Simulation summary

1. Se₅Th₂ (Pbcn): r2SCAN shifted to the HSE06 gap refractive index in the long-wavelength limit 4.05, ε∞ 16.4, long-wavelength refractive-index anisotropy 1.501, optical birefringence at 589 nm 1.731, direct absorption edge (α = 1 μm⁻¹) 1.42 eV
2. MgMoN2 (P63/mmc), (10-11) surface, ending in Mg over Mo, from the bulk band edges: r2SCAN surface IP 3.23 eV
3. F₂Sr₂Te (I4/mmm), Te antisite on the F site (TeF): r2SCAN with HSE06 band edges ZPL position for electron capture by a center of charge 0 2.05 eV, lattice relaxation energy for electron capture by the 0 charge state 0.78 eV, average phonon energy ⟨ħω⟩ for electron trapping at a defect of charge 0 19 meV, lower bound on the Huang–Rhys factor S for electron capture in charge state 0 41.6, classical NMP barrier (e⁻ capture, initial charge state 0) 0.51 eV, peak photon energy emitted if electron capture by the 0 charge state is radiative 1.27 eV
4. Hf₂Ni₄Sb₄Zr (I-42m): r2SCAN static dielectric constant κ 21.3
5. SiF4 (I-43m): r2SCAN+rVV10 density 2.40 g/cc, decomposition energy (negative if stable) -3327 meV/atom, cohesive energy per atom 5.07 eV per atom [measured: density = 2.12 g/cm³ (cubic)]
6. ordered GeTe₀.₂₅Se₀.₇₅ (R3m), n-type conduction: HSE06 + spin-orbit coupling Seebeck coefficient at 900 K and a carrier concentration of 1e+18 cm⁻³ -28 uV/K, Seebeck coefficient at 900 K and a carrier concentration of 1e+19 cm⁻³ -112 uV/K, Seebeck coefficient at 900 K and a carrier concentration of 1e+20 cm⁻³ -178 uV/K, Seebeck coefficient at 900 K and a carrier concentration of 1e+21 cm⁻³ -85 uV/K
7. Rb2PdSnBr6 (Fm-3m): r2SCAN+rVV10 average net Bader charge per Rb atom 0.88 e, average net Bader charge per Pd atom 0.49 e, average net Bader charge per Sn atom 1.29 e, average net Bader charge per Br atom -0.59 e
8. Co₂HfZn (P4/mmm): r2SCAN + spin-orbit coupling cobalt orbital moment m_orb for S ∥ c 0.054 μ_B